First-principles data

junction between In<sub>0.4375</sub>Al<sub>0.5625</sub>As<sub>0.375</sub>P<sub>0.625</sub> and Al<sub>x</sub>Ga<sub>1−x</sub>As (x = 0.6875) (substrate: GaAs(110)) by HSE06 + SOC → valence band step from Al<sub>0.6875</sub>Ga<sub>0.3125</sub>As to In<sub>0.4375</sub>Al<sub>0.5625</sub>As<sub>0.375</sub>P<sub>0.625</sub> -0.111 eV, calculated band gap of In<sub>0.4375</sub>Al<sub>0.5625</sub>As<sub>0.375</sub>P<sub>0.625</sub> 1.871 eV, calculated band gap of Al<sub>0.6875</sub>Ga<sub>0.3125</sub>As 1.950 eV
Zr<sub>6</sub>ZnGa intermetallic (Pm-3, #200) by DFT (r2SCAN) → reflectivity (450 nm) 64 %, reflectivity (550 nm) 62 %, reflectivity (633 nm) 64 %, reflectivity (650 nm) 64 %
TiNi<sub>4</sub>Au intermetallic (F-43m, #216) by DFT (r2SCAN) → atomic volume 12.2 A^3/atom
potassium titanium fluoride K<sub>5</sub>Ti<sub>2</sub>F<sub>12</sub> (P1, #1) by r2SCAN+U → formation energy relative to the convex hull 38 meV atom⁻¹, density 2.55 g/cc
platinum telluride PtTe<sub>5</sub> (Cmmm, #65) by DFT-PBEsol → formation energy per atom -0.15 eV/atom
MnFe<sub>3</sub> intermetallic (Pm-3n, #223) by DFT (r2SCAN) → shear elastic modulus 93 GPa, modulus of elasticity 227 GPa
strontium magnesium nitride Sr<sub>6</sub>Mg<sub>2</sub>N (Fm-3m, #225) by DFT (r2SCAN) → electronic density of states at the Fermi level N(E<sub>F</sub>) 0.79 per eV per atom
silver scandium fluoride Ag<sub>5</sub>ScF<sub>8</sub> (C2, #5) by r2SCAN + SOC → hole-band spin splitting 21 meV, linear spin-splitting coefficient for holes 0.10 eV Å, conduction-electron spin splitting 0.00 meV